DFT results

Within r2SCAN shifted to the HSE06 gap, ordered CuGaTe0.5Se1.5 (C2, #5) is found to have a calculated offset of the absorption onset above the band gap of 0.08 eV, a direct-transition absorption onset at α = 10 × 10⁴ cm⁻¹ of 2.37 eV, an absorption coefficient at 589 nm from direct transitions of 6.3 per μm and an ideal solar cell efficiency for a 0.5 μm thick absorber with direct absorption only of 30.8 %. YGa on ZnO(000-1) was studied in r²SCAN, where its interfacial energy σ equals -4.99 J m-2. Sr2IrZn6 (P-3m1) was studied in r²SCAN, where its DOS at the Fermi level equals 0.40 per eV per atom. Within r²SCAN, Hf2PdPt3 (P4mm, #99) (using the Hf2PdAu3 cell parameters) is found to have a density of states within about 0.2 eV of the Fermi energy of 0.509 states/eV per atom, a free-carrier plasma energy averaged over all directions of 4.124 eV, a basal-plane Drude plasma energy ħω_p of 4.312 eV, an intraband plasma energy for polarisation parallel to the c axis of 3.718 eV, a direction-averaged resistivity scaling figure of merit (ρ0λ) of 14.90 10⁻¹⁶ Ω m² and a (ρλ)_ab of 14.42 10⁻¹⁶ Ω m².